DFT results

GGA-PBE predicts that Mg₂Pt (space group Fm-3m) has a unit cell volume (12 atoms) of 247.6 Å³. PET-OMat-S (machine-learned potential) gives InGaAl2N4 (space group I-4) a unit cell volume of 193.7 Å³ and a number of atoms in the cell of 16. r2SCAN meta-GGA gives Sn₄SSeTe₂ (space group R-3m) a unit cell volume (hexagonal axes, 24 atoms) of 694.0 Å³ and a volume per atom of 28.92 Å³. r2SCAN meta-GGA gives CaNi2Zn3 (space group P6/mmm) a unit cell volume of 276.7 Å³ and a number of atoms in the cell of 18. r2SCAN meta-GGA gives Ti2Co3Cu2 (space group R3m) a unit cell volume (hexagonal axes, 21 atoms) of 266.5 Å³ and a volume per atom of 12.69 Å³. GGA-PBEsol gives Nb₂ZrN₃ (space group P4/mmm) a unit cell volume of 131.0 Å³ and a number of atoms in the cell of 12. TM predicts that HfK₂H₆ (space group P-62m) has a unit cell volume of 108.9 Å³, a number of atoms in the cell of 9 and a volume per atom of 12.10 Å³. r2SCAN+U predicts that MgMnScO4 (space group P212121) has a unit cell volume of 631.7 Å³, a number of atoms in the cell of 56 and a volume per atom of 11.28 Å³. MACE-MPA-0 (machine-learned potential) predicts that CSi₂ (space group C2/m) has a unit cell volume of 160.5 Å³ and a number of atoms in the cell of 12. r2SCAN+rVV10 predicts that MoP₂H (space group R-3m) has a unit cell volume (hexagonal axes) of 350.9 Å³ and a number of formula units Z of 6. optB88-vdW gives GeSn₂ZnO₄ (space group P4mm) a unit cell volume of 143.0 Å³ and a number of formula units Z of 1. GGA-PBEsol predicts that rock-salt CdO has a unit cell volume of 102.9 Å³, a number of atoms in the cell of 8 and a volume per atom of 12.87 Å³. SCAN gives AuPdCa₂P₂ (space group P-6m2) a unit cell volume of 120.7 Å³ and a number of formula units Z of 1. r2SCAN meta-GGA gives Al₂CdS₄ (space group Cmcm) a unit cell volume of 658.3 Å³, a number of atoms in the cell of 28 and a volume per atom of 23.51 Å³. SevenNet-l3i5+D3(BJ) (machine-learned potential) predicts that Pb₃BaO₄ (space group Pm) has a unit cell volume of 158.1 Å³ and a number of atoms in the cell of 8. rev-vdW-DF2 gives SnMgS₃ (space group R3m) a unit cell volume (hexagonal axes) of 321.6 Å³ and a number of formula units Z of 3. MACE-MPA-0 (machine-learned potential) gives YLaO₃ (space group P3m1) a unit cell volume (5 atoms) of 76.42 Å³. r2SCAN+SOC predicts that LuTi2Al4 (space group I4/mmm) has a unit cell volume (14 atoms) of 249.6 Å³ and a volume per atom of 17.83 Å³. r2SCAN meta-GGA predicts that Ti₂Si (space group I4/mcm) has a unit cell volume of 185.0 Å³ and a number of formula units Z of 4. r2SCAN meta-GGA predicts that ScAlF6 (space group R-3) has a unit cell volume (hexagonal axes, 24 atoms) of 312.0 Å³. r2SCAN meta-GGA predicts that Co₆Mn₅Si (space group Immm) has a unit cell volume of 270.7 Å³ and a number of atoms in the cell of 24. GGA-PBEsol gives Sc2GaAlN4 (space group I-4) a unit cell volume of 199.9 Å³ and a number of atoms in the cell of 16. r2SCAN+U predicts that Fe2Mo3O8 (space group R3m) has a unit cell volume (hexagonal axes, 39 atoms) of 455.1 Å³. HSE06 hybrid DFT predicts that Cd₃Ti₅ (space group Cmmm) has a unit cell volume (Z = 2) of 290.0 Å³.